DFT results

## RbInH2 [Cmcm]
DFT-r2SCAN results
average Bader charge of Rb: 0.81 e
average Bader charge of In: 0.23 e
average Bader charge of H: -0.52 e

## KNa2InF6 [R3]
DFT-r2SCAN results
average Bader charge of K: 0.90 e
average Bader charge of Na: 0.91 e
average Bader charge of In: 2.17 e
average Bader charge of F: -0.81 e

## bromine [Cmce]
r²SCAN+rVV10 results
average Bader charge of Br: 0.00 e

## GdNi2P2 [I4/mmm]
DFT-r2SCAN results
average Bader charge of Gd: 1.60 e
average Bader charge of Ni: -0.03 e
average Bader charge of P: -0.77 e

## KSr(NH2)3 [P2_1/c]
DFT-r2SCAN results
average Bader charge of K: 0.83 e
average Bader charge of Sr: 1.59 e
average Bader charge of N: -1.39 e
average Bader charge of H: 0.29 e

## Th2RuPt3Si4 [P-4m2]
DFT-r2SCAN results
average Bader charge of Th: 1.92 e
average Bader charge of Ru: -0.80 e
average Bader charge of Pt: -1.96 e
average Bader charge of Si: 0.71 e

## Ti8In [I4/mmm]
DFT-r2SCAN results
average Bader charge of Ti: 0.22 e
average Bader charge of In: -1.59 e

## C3H11IN2 [P2_1/c]
r²SCAN+rVV10 results
average Bader charge of C: 0.22 e
average Bader charge of H: 0.21 e
average Bader charge of N: -1.15 e
average Bader charge of I: -0.71 e

## Y3PtN [Cmcm]
DFT-r2SCAN results
average Bader charge of Y: 1.56 e
average Bader charge of Pt: -2.59 e
average Bader charge of N: -2.03 e

## YNi2Cu [R-3m]
DFT-r2SCAN results
average Bader charge of Y: 1.69 e
average Bader charge of Ni: -0.65 e
average Bader charge of Cu: -0.38 e

## Ba4Nb14O23 [Cmmm]
DFT-r2SCAN results
average Bader charge of Ba: 1.61 e
average Bader charge of Nb: 1.69 e
average Bader charge of O: -1.31 e

## Na2Sn(CO3)(SO4) [P2_1/m]
DFT-r2SCAN results
average Bader charge of Na: 0.91 e
average Bader charge of Sn: 1.50 e
average Bader charge of C: 2.35 e
average Bader charge of S: 4.06 e
average Bader charge of O: -1.39 e

## Ba2RhAuGa [P4/nmm]
DFT-r2SCAN results
average Bader charge of Ba: 1.20 e
average Bader charge of Rh: -0.81 e
average Bader charge of Au: -1.34 e
average Bader charge of Ga: -0.24 e

## FeNi2Pt [P4/mmm]
DFT-r2SCAN results
average Bader charge of Fe: 0.75 e
average Bader charge of Ni: 0.08 e
average Bader charge of Pt: -0.91 e

## CsScH2As2O8 [P-1]
DFT-r2SCAN results
average Bader charge of Cs: 0.91 e
average Bader charge of Sc: 2.20 e
average Bader charge of H: 0.64 e
average Bader charge of As: 2.86 e
average Bader charge of O: -1.26 e

## SrCoNiSi2 [I-4m2]
DFT-r2SCAN results
average Bader charge of Sr: 1.37 e
average Bader charge of Co: -0.45 e
average Bader charge of Ni: -0.56 e
average Bader charge of Si: -0.18 e